First-principles data

## Ni4Ca7Sr (P1)
PET-OMat-S (machine-learned potential) results
volume of the unit cell: 352.8 Å³
number of formula units Z: 1
volume per atom: 29.40 Å³

## Mg2Zr3Bi3 (P63/mcm)
PBE results
volume of the unit cell (16 atoms): 392.3 Å³

## CaLa2AgAl3Ge2 (Amm2)
rev-vdW-DF2 results
volume of the unit cell (18 atoms): 415.8 Å³

## PtHfCa2O6 (C2/m)
PBE results
volume of the unit cell (20 atoms): 246.1 Å³